Simulation summary

When the (001) Ho₂SbO₂ surface (I4/mmm, tetragonal) (terminated by a half-occupied layer of Sb, with Ho beneath) is calculated with DFT-r2SCAN, the work function Φ is 5.6 eV.

When the (101) CuNi₄Co surface (P4/mmm, tetragonal) (7.2 Å thick) is calculated with DFT-r2SCAN, the work function Φ is 4.4 eV.

When the (0001) Al₇Au₃Dy surface (R3̄c, rhombohedral) (terminated by a half-occupied layer of Dy, with 3 Al beneath) is calculated with DFT-r2SCAN, the work function Φ is 4.0 eV.

We ran DFT-r2SCAN on the (110) CoFe₄ surface (I4/m, tetragonal) and found that its work function Φ is 4.0 eV.

We ran DFT-r2SCAN on the (123̄2) Al₃NiZr₂ surface (R3̄m, rhombohedral) and found that its work function Φ is 3.9 eV.

We ran DFT-r2SCAN on the (001) surface of Y3Pt2Ni (P21/m) (10.5 Å film) and found that its work function Φ is 2.5 eV.

When the (001) Mg₂Si₅N₈ surface (Cc, monoclinic) (Si-terminated, with N beneath) is calculated with DFT-r2SCAN, the work function Φ is 5.4 eV.

When the (0001) SnYb₂ surface (P6₃/mmc, hexagonal) (YbSn-terminated, with Yb beneath) is calculated with DFT-r2SCAN, the work function Φ is 3.4 eV.